Calculated properties

formula; symmetry; functional; result
PdGa2; Fm-3m; r2SCAN; "11 component of the elastic stiffness tensor in Voigt notation 128 GPa; 12 component of the elastic stiffness tensor in Voigt notation 103 GPa; 44 component of the elastic stiffness tensor in Voigt notation 25.6 GPa"
Mg2IrGa3 intermetallic; P6_3/mmc, #194; r2SCAN; "rigidity modulus 49.7 GPa; E-modulus 130 GPa; Poisson coefficient 0.30; ρ 7.62 g/cm3; hydrostatic bulk modulus 108 GPa; universal anisotropic index 0.26"